Ag₄ZnS₃ (P1̄); r2SCAN+rVV10; volume of the conventional unit cell: 314.6 Å³; number of atoms in the cell: 16
LaRuAs₂ (R3̄m); TM; volume of the conventional unit cell (hexagonal axes): 236.7 Å³; number of formula units Z: 3; volume per atom: 19.72 Å³
LiMgAs (P4/nmm); r2SCAN; volume of the conventional unit cell (Z = 2): 122.2 Å³
ordered Mg₀.₇₅Cd₀.₂₅O (P4/nmm); SevenNet-0 (machine-learned potential); volume of the conventional unit cell (16 atoms): 174.6 Å³; volume per atom: 10.91 Å³
Ba2YInO3 (P4/nmm); r2SCAN; volume of the conventional unit cell (Z = 2): 322.0 Å³
Ba₃LaV₄O₁₂ (Im3̄m); r2SCAN; volume of the conventional unit cell: 483.6 Å³; number of formula units Z: 2
Ba8ZrTi7O24 (I4mm); r2SCAN; volume of the conventional unit cell: 1054 Å³; number of formula units Z: 2; volume per atom: 13.18 Å³
Ge3Si (P63mc); GFN1-xTB (tight binding); volume of the conventional unit cell: 189.7 Å³; number of atoms in the cell: 8
In₅GaAs₃Sb₃ (P3m1); PBEsol; volume of the conventional unit cell (12 atoms): 365.5 Å³
NiSc₂O₄ (I4/mmm); PET-OMat-S (machine-learned potential); volume of the conventional unit cell: 156.5 Å³; number of atoms in the cell: 14; volume per atom: 11.18 Å³
CaSrPBr (R3m); PET-OMat-S (machine-learned potential); volume of the conventional unit cell (hexagonal axes, 12 atoms): 359.6 Å³
BaSrCa2Sb2O (I4mm); HSE06; volume of the conventional unit cell (14 atoms): 409.7 Å³
ZnMnS₂ (Pmc2₁); r2SCAN; volume of the conventional unit cell: 164.0 Å³; number of atoms in the cell: 8; volume per atom: 20.50 Å³
CuSb₃ (R3̄m); r2SCAN+rVV10; volume of the conventional unit cell (hexagonal axes): 284.6 Å³; number of atoms in the cell: 12; volume per atom: 23.72 Å³
NbAuAl (P6₃/mmc); PBEsol; volume of the conventional unit cell: 98.55 Å³; number of atoms in the cell: 6; volume per atom: 16.43 Å³
CdS (P63mc); PET-OMAD-S (machine-learned potential); volume of the conventional unit cell (40 atoms): 989.7 Å³